## MoSiGe (No. 153)
MACE-MPA-0 (machine-learned potential) results
cell volume (9 atoms): 129.5 Å³

## ScIr$_{3}$C (No. 221)
r2SCAN results
cell volume: 69.93 Å³
number of atoms in the cell: 5

## K$_{4}$IBrCl$_{2}$F$_{4}$ (No. 38)
PET-MAD-S 1.6 (machine-learned potential) results
cell volume: 575.4 Å³
number of formula units Z: 2

## LaPtGa$_{3}$ (No. 42)
r2SCAN results
cell volume (Z = 4): 401.4 Å³
volume per atom: 20.07 Å³

## PbSnAsBi (No. 160)
PBE results
cell volume (hexagonal axes): 436.3 Å³
number of formula units Z: 3
volume per atom: 36.36 Å³

## Ca4Se3 (R-3m)
PBEsol results
cell volume (hexagonal axes, 21 atoms): 589.3 Å³

## MoRhAs (No. 62)
r2SCAN results
cell volume (12 atoms): 176.5 Å³

## Sr$_{2}$Ca$_{2}$Mg$_{2}$P$_{2}$BiSb (No. 8)
PBEsol results
cell volume (Z = 2): 562.7 Å³

## LiSc$_{3}$S$_{4}$ (No. 166)
r2SCAN results
cell volume (hexagonal axes): 426.5 Å³
number of formula units Z: 3
volume per atom: 17.77 Å³

## MgZrO3 (Imma)
rigid-ion Morse (force field) results
cell volume: 239.9 Å³
number of atoms in the cell: 20

## SnIn$_{2}$S$_{2}$Te$_{2}$ (No. 119)
LDA results
cell volume: 365.4 Å³
number of formula units Z: 2

## ordered LiAlSi$_{0.5}$Ge$_{1.5}$O$_{6}$ (No. 1)
PBE results
cell volume: 215.8 Å³
number of atoms in the cell: 20

## spinel CuNi$_{2}$S$_{4}$
PBE results
cell volume: 883.1 Å³
number of formula units Z: 8

## La$_{3}$Ga$_{2}$Ge$_{3}$ (No. 63)
r2SCAN results
cell volume (32 atoms): 772.2 Å³

## Be$_{5}$Ga$_{4}$B$_{6}$S$_{20}$ (No. 82)
HSEsol results
cell volume (70 atoms): 1114 Å³

## SbTe$_{2}$ (No. 164)
r2SCAN+rVV10 results
cell volume (Z = 1): 95.40 Å³